crystal	symmetry	system	functional	remark	result
Ni(001) bonded to andalusite-type Al2SiO5(001)	-	-	r2SCAN+rVV10 with HSE06 band edges	-	electron barrier 3.38 eV
intermetallic Ti3Mn2Pt	P4/mmm	-	r2SCAN	-	energy of formation -0.46 eV/atom
cobalt nickel zinc nitride CoNi2ZnN	P4/mmm	-	r2SCAN+SOC	-	spin magnetisation 0.40 T
TeO2/In2Se3-oct bilayer	-	-	r2SCAN+rVV10	-	binding energy 13.5 meV/Å²; spacing 3.15 Å; interface dipole -0.0461 eV
WTeSe	P-6m2	-	r2SCAN+rVV10	-	gap slope with pressure 44.8 meV/GPa; calculated gap slope with log volume -1.67 eV; calculated least direct gap slope with log volume -1.67 eV; hydrostatic bulk modulus 37.2 GPa
intermetallic TiTa5Al2	P-4m2	-	r2SCAN	-	volume 17.2 Å³/atom
intermetallic Mg3Ag2Bi	P4/mmm	-	r2SCAN	-	unscreened plasma energy of free electrons 6.68 eV; least unscreened plasma energy over polarisations 5.60 eV; lowest plasmon 10.15 eV; plasmonic quality −ε1/ε2 at 633 nm 1.5; sunlight absorbed by an opaque piece 18 %; daylight through a 10 nm film 22 %
strontium gold scandium sulfide SrAuScS3	P2_1/m	-	r2SCAN	metallic, and in good metals electrons carry most of the heat	bulk over shear modulus 2.06; longitudinal sound speed 4.10 km/s; transverse sound speed 2.23 km/s; mean sound speed 2.48 km/s; Debye temperature 264 K; minimum lattice thermal conductivity 0.61 W/(m K)
Ca5RhPd2	Pbam	-	r2SCAN	-	unscreened plasma energy of free electrons 2.77 eV; least unscreened plasma energy over polarisations 2.58 eV; lowest plasmon 9.41 eV; plasmonic quality −ε1/ε2 at 633 nm 0.28; sunlight absorbed by an opaque piece 44 %; daylight through a 10 nm film 37 %
Rh7Sn3	C2/m	-	r2SCAN	-	mean Bader charge (Rh) -0.36 e; mean Bader charge (Sn) 0.84 e
intermetallic Ti2NiZn2	P4/nmm	-	r2SCAN	-	resistivity times mean free path along worst axis 82.3 ×10⁻¹⁶ Ω m²
intermetallic Ir2Cu	P-3m1	-	r2SCAN	metallic, and in good metals electrons carry most of the heat	electronic thermal conductivity by Wiedemann Franz at 300 K 120 W/(m K); bulk over shear modulus 2.00; longitudinal sound speed 5.14 km/s; transverse sound speed 2.82 km/s; mean sound speed 3.14 km/s; Debye temperature 393 K; minimum lattice thermal conductivity 1.1 W/(m K)
CsBaNp2O7	P4/mmm	-	r2SCAN	-	effective density of valence states at 300 K 1.5e+20 per cm³; distance to the next valence band of its spin 0.00 eV; distance to the valence top of the other spin 0.60 eV
CdZnTe2	Cm	-	HSE06+SOC	-	undoped Seebeck coefficient (900 K) -554 μV/K
lanthanum magnesium platinum germanide LaMgPtGe2	I-4m2	(001) facet, half a layer of Ge termination above La and, on the other side, half a layer of Ge termination above MgPt	r2SCAN	-	mean surface energy 1.10 J/m²; mean tensile surface stress averaged over directions 1.3 N/m
Cs2K2CdP2	R-3m	-	PBEsol	-	lowest optical phonon at the zone centre (negative if imaginary) 36.08 cm⁻¹
lithium protactinium selenide Li2PaSe3	Immm	-	r2SCAN	-	mean electron mass 3.40 m_e
ordered Sb2S0.5Se1.5Te	R3m	biaxially strained by -2% in the (0001) plane	r2SCAN+D3(BJ)	-	hole mass (harmonic mean over directions) 0.647 m_e; energy relative to the unstrained cell 6.896 meV/atom; mean in-plane stress, positive in tension -1.973 GPa
HoCu2Ge2	I4/mmm	-	r2SCAN	-	mean Bader basin volume (Ho) 16.4 Å³; mean Bader basin volume (Cu) 13.9 Å³; mean Bader basin volume (Ge) 19.1 Å³
intermetallic ScNbPt2Sn2	Pmn2_1	electron transport	r2SCAN+SOC	The undoped crystal's own electrons and holes change the coefficient by 10 μV/K or more up to 10¹⁸ per cm³ at 600 K and up to 10¹⁹ at 900 K, and the second set's often at heavier doping and lower temperature too. Those values hang on the gap, and on giving electrons and holes the same relaxation time. HSE06 gives these bands a gap of 0.88 eV	Seebeck coefficient at 600 K (doping 1e+18 per cm³) -428 μV/K; Seebeck coefficient at 600 K (doping 1e+19 per cm³) -433 μV/K; Seebeck coefficient at 600 K (doping 1e+20 per cm³) -245 μV/K; Seebeck coefficient at 600 K (doping 1e+21 per cm³) -95 μV/K
WIr7	Fm-3m	-	HSE06	-	calculated band gap 0.00 eV
PtGeSe	P2_13	-	PET-MAD-S 1.6 (machine-learned potential)	-	Poisson's ratio (Hill average) 0.271; longitudinal speed of sound in a polycrystal 4.622 km/s; transverse speed of sound in a polycrystal 2.592 km/s; elastic Debye temperature 323.9 K
HfZr2As2	P4/mbm	-	r2SCAN	-	resistivity times mean free path along worst axis 33.9 ×10⁻¹⁶ Ω m²
LaZrPO6	P312	-	PBEsol	without LO-TO splitting	top optical phonon 726 cm-1